Simulation summary

With DFT-r2SCAN, we obtain for yttrium oxide fluoride (P21/c) a hole Fröhlich mass of 2.8 m0 and a Fröhlich effective mass for electrons of 0.55 m0.
With DFT-r2SCAN, we obtain for 3R-MoS2 (R3m) a hole Fröhlich mass of 0.74 m0 and a Fröhlich effective mass for electrons of 0.70 m0.